First-principles data

1. Na3CeSm2S6 (#12): r2SCAN meta-GGA total magnetization excluding the 4f moments of samarium 1 μB per formula unit, net magnetisation with the 4f moments on Sm omitted 0.040 T